PBEsol+DMFT predicts that CrMnO8Sb2 (No. 65) has a highest long-lived on-site d-electron moment in the paramagnetic (PM) phase of 3.881 Bohr magnetons and a maximum short-time (τ = 0) d-shell moment of 3.953 Bohr magnetons.

r2SCAN with HSE06 band edges gives Ir3Nb deposited on a-SiO2 (remark: a learned potential made the glass; doubtful) a p-type SBH of 4.75 eV.

LDA predicts that CoIn2 (No. 140) has a DOS within ~0.4 eV of E_F of 0.733 states/eV per atom.

r2SCAN predicts that Ca2NaNpO6 (No. 146) has a CB1–CB2 separation of 0.96 eV, an effective mass (holes) of 8.5 m_0, a hole density-of-states effective mass of 20 m_0, an effective valence band density of states (300 K) of 2.2e+21 per cm³ and an energy separation ΔE to the next valence band of 0.01 eV.

r2SCAN and r2SCAN+rVV10 predicts that CaO6Te2Zn (No. 15) has a static relative permittivity of 9.0.

G₀W₀@r2SCAN (with r2SCAN's spin-orbit coupling added) gives La2(CN2)3 (C2/m) a calculated E_g^dir (G0W0+SOC) of 4.62 eV and a smallest vertical gap minus band gap by single-shot GW including spin-orbit effects of 0.05 eV.

r2SCAN gives Ca3Ga2Ge2 (No. 71) a mean atoms-in-molecules (AIM) charge on Ca of 1.37 e, a mean atoms-in-molecules (AIM) charge on Ga of -0.57 e and a mean atoms-in-molecules (AIM) charge on Ge of -1.48 e.

r2SCAN predicts that RuW8 (No. 139) has a K_0 of 317 GPa.

HSE06 with spin–orbit coupling predicts that the junction between In0.4375Ga0.5625As0.9375Sb0.0625 and In0.25Al0.75As0.5Sb0.5, pseudomorphic on InP(001) has an E_c(second layer) - E_c(first layer) of 0.962 eV, an E_v(first layer) - E_v(second layer) of -0.0567 eV, a calculated E_g(first layer) of 0.539 eV and a calculated E_g(second layer) of 1.44 eV.

r2SCAN gives MgScHf2N4 (Imma) a Sc-3d N(E_F) per eV per Sc atom of 0.31, a Hf-5d N(E_F) per eV per Hf atom of 0.28 and a N-2p N(E_F) per eV per N atom of 0.055.

r2SCAN predicts that uklonskovite (NaMg(SO4)F·2H2O) has a rigidity modulus of 25.7 GPa, an E of 65.1 GPa, a Poisson ratio (ν) of 0.27, a ρ_calc of 2.44 g/cm3, a bulk modulus (K) of 43.8 GPa and a universal anisotropy of 0.74. Experiment gives it a density of 2.414 g/cm³ (uklonskovite, calculated from X-ray cell).

HSE06 gives the (010) surface plane of Ge3S2Se3Sn2 (No. 8) (film thickness 4.0 Å) a surface electron affinity (EA) of 3.60 eV.